Computed values

Compound; Symmetry; Functional; Result
MgGeP2; No. 33; HSE06; unit cell volume (16 atoms) 353.9 Å³
Y2Sc3AlIn2N8; No. 25; PET-OMat-S (machine-learned potential); "unit cell volume 198.1 Å³; number of formula units Z 1; volume per atom 12.38 Å³"
CsTlHfF6; No. 156; PBEsol; "unit cell volume (Z = 1) 164.1 Å³; volume per atom 18.23 Å³"
NiTa2O6; No. 136; r²SCAN+U; "cell volume 203.9 Å³; number of formula units Z 2"
HfCu2Zn3; P6/mmm; r²SCAN; "unit cell volume 85.80 Å³; number of atoms in the cell 6"
Ca2CuZn2As3; No. 194; r²SCAN; "unit-cell volume 326.7 Å³; number of formula units Z 2"
Fe2Ga3Al5; No. 42; r²SCAN; "cell volume 1230 Å³; number of formula units Z 8"
Ba4Cu3Ge20; Pm-3n; BEEF-vdW; "unit cell volume 1295 Å³; number of formula units Z 2; volume per atom 23.98 Å³"
Ca3Zn(SeO3)4; No. 88; r²SCAN; "unit cell volume 1292 Å³; number of atoms in the cell 80; volume per atom 16.15 Å³"
NaLiCuAs; No. 40; PBEsol+U; cell volume (16 atoms) 290.9 Å³
K2TeO4; No. 121; r²SCAN+D3(BJ)-ATM; unit cell volume (Z = 2) 358.3 Å³
Ti2Pt6Cu3Ag; No. 8; PET-OMAD-S (machine-learned potential); "cell volume 339.9 Å³; number of formula units Z 2"
P2S3; No. 13; r²SCAN+rVV10; "unit-cell volume 911.2 Å³; number of atoms in the cell 40; volume per atom 22.78 Å³"
C14H20CuF12N2O2; No. 13; r²SCAN+D4; "unit cell volume 980.3 Å³; number of formula units Z 2"
NiCuTe; No. 129; PBEsol; "unit-cell volume 92.98 Å³; number of formula units Z 2"
COTe; R3m; PBEsol+D3(BJ); "unit-cell volume (hexagonal axes) 216.2 Å³; number of formula units Z 3"